DFT results

[HSE06 hybrid DFT] Ba4SbBiO (I4mm), S substituting for Sb, 1 in 5 (remark: doubtful: it includes the strain energy of another functional's geometry): substitution energy E_sub = -0.4 eV
[r²SCAN+rVV10 with HSE06 band edges] RbMgAsI6 (P312), Ge atom occupying an As lattice site, in equilibrium with the competing phases the host would decompose into: formation energy E_f of the defect with charge +1 for a Fermi level at the top of the valence band = -0.01 eV, formation energy E_f of the defect with charge 0 for a Fermi level at the top of the valence band = 0.26 eV, formation energy E_f of the defect with charge -1 for a Fermi level at the top of the valence band = 1.78 eV
[GFN1-xTB (tight binding)] AlB5N6 (P3m1): calculated minimum direct band gap = 0.878 eV
[r2SCAN meta-GGA] ThPtGa (P-62m): superconducting Tc for a Coulomb pseudopotential of 0.10 = 0.12 K, superconducting Tc for a Coulomb pseudopotential of 0.16 = 0.00 K
[r2SCAN meta-GGA] La3Pt (Pnma): lanthanum 5d occupation number per atom = 2.2, occupied La 5d band center relative to the Fermi level = -1.43 eV, lanthanum 4f occupation number per atom = 0.1, occupied La 4f band center relative to the Fermi level = -1.66 eV, platinum 5d occupation number per atom = 8.8, occupied Pt 5d band center relative to the Fermi level = -3.66 eV
[r2SCAN meta-GGA] BaZn3ScGaO7 (P63mc): Kurtz–Perry effective second-harmonic generation coefficient dKP = 1.50 pm/V, largest nonlinear optical coefficient d with fundamental and second harmonic polarised in the same direction = 2.63 pm/V, Miller's delta = 0.059 pm/V
[r2SCAN meta-GGA] Sc6SbP2S3 (C2/m), 121Sb Mössbauer spectrum: isomer shift (IS) at the Sb site relative to InSb = 1.39 mm/s, nuclear quadrupole coupling constant of antimony = -1.21 mm/s, Vzz at the Sb nucleus = 2.76 ×10²¹ V/m², Sb quadrupolar asymmetry parameter ηQ = 0.32
[r2SCAN meta-GGA] W2CoB2 (Immm): ΔSC = 0.017 meV, London magnetic penetration depth = 51 nm, coherence length = 3600 nm, electronic heat capacity coefficient renormalised by electron-phonon coupling = 7.9 mJ/(K² mol of formula units), D(EF) including both spins = 0.50 per eV per atom, unscreened plasma energy ħω_pl = 4.5 eV